formula & space group & functional & result \\
\hline
InIr4Te8 & F-43m & r2SCAN+rVV10 & electric field gradient Vzz at In 0.00 ×10²¹ V/m² \\
ScCo4B & P6/mmm & r²SCAN & electric field gradient Vzz at B -0.66 ×10²¹ V/m²; B quadrupolar asymmetry parameter ηQ 0.00; magnitude of the B quadrupole coupling constant 0.644 MHz; highest ν_NQR(B) 0.322 MHz \\
monoclinic CeLi2Rb2S4 & No. 12 & r2SCAN+rVV10 & electric field gradient Vzz at Rb -2.40 ×10²¹ V/m²; Rb quadrupolar asymmetry parameter ηQ 0.11; magnitude of the Rb quadrupole coupling constant 7.73 MHz; highest ν_NQR(Rb) 3.87 MHz; electric field gradient Vzz at Li -0.05 ×10²¹ V/m²; Li quadrupolar asymmetry parameter ηQ 0.70 \\
orthorhombic AlPtTm & No. 62 & r²SCAN & electric field gradient Vzz at Al -1.21 ×10²¹ V/m²; Al quadrupolar asymmetry parameter ηQ 0.79; magnitude of the Al quadrupole coupling constant 4.29 MHz; highest ν_NQR(Al) 1.18 MHz \\
monoclinic Ru2Sr2As2N & No. 12 & r²SCAN & electric field gradient Vzz at N -1.73 ×10²¹ V/m²; N quadrupolar asymmetry parameter ηQ 0.63; magnitude of the N quadrupole coupling constant 0.857 MHz; highest ν_NQR(N) 0.778 MHz \\
BaYAgSe3 & P21/m & r2SCAN+rVV10 & electric field gradient Vzz at Ag 2.05 ×10²¹ V/m²; Ag quadrupolar asymmetry parameter ηQ 0.10; electric field gradient Vzz at Ba 2.83 ×10²¹ V/m²; Ba quadrupolar asymmetry parameter ηQ 0.16; magnitude of the Ba quadrupole coupling constant 16.2 MHz; highest ν_NQR(Ba) 8.11 MHz \\
orthorhombic ZrP2 (zirconium diphosphide) & No. 62 & r²SCAN & electric field gradient Vzz at Zr 1.82 ×10²¹ V/m²; Zr quadrupolar asymmetry parameter ηQ 0.83; magnitude of the Zr quadrupole coupling constant 7.76 MHz; highest ν_NQR(Zr) 2.11 MHz \\
tetragonal Al2AuPd4Y & No. 139 & r²SCAN & electric field gradient Vzz at Y -2.23 ×10²¹ V/m²; Y quadrupolar asymmetry parameter ηQ 0.00; electric field gradient Vzz at Pd -2.20 ×10²¹ V/m²; magnitude of the Pd quadrupole coupling constant 35.1 MHz; highest ν_NQR(Pd) 10.5 MHz \\
tetragonal Cu2Sc5Sb & No. 140 & r²SCAN & electric field gradient Vzz at Cu 3.67 ×10²¹ V/m²; Cu quadrupolar asymmetry parameter ηQ 0.05; magnitude of the Cu quadrupole coupling constant 19.5 MHz; highest ν_NQR(Cu) 9.76 MHz; electric field gradient Vzz at Sb -4.86 ×10²¹ V/m²; Sb quadrupolar asymmetry parameter ηQ 0.00 \\
rhombohedral GaZn2MgY4 & No. 166 & r²SCAN & electric field gradient Vzz at Mg -0.34 ×10²¹ V/m²; Mg quadrupolar asymmetry parameter ηQ 0.00; magnitude of the Mg quadrupole coupling constant 1.62 MHz; highest ν_NQR(Mg) 0.487 MHz; electric field gradient Vzz at Zn 1.14 ×10²¹ V/m²; Zn quadrupolar asymmetry parameter ηQ 0.00 \\
rhombohedral Pd6Sr2SiP & No. 166 & r²SCAN & electric field gradient Vzz at P 2.47 ×10²¹ V/m²; P quadrupolar asymmetry parameter ηQ 0.00 \\
monoclinic AuPbNaS2 & No. 13 & r2SCAN+rVV10 & electric field gradient Vzz at S 6.86 ×10²¹ V/m²; S quadrupolar asymmetry parameter ηQ 0.54; magnitude of the S quadrupole coupling constant 11.5 MHz; highest ν_NQR(S) 6.03 MHz \\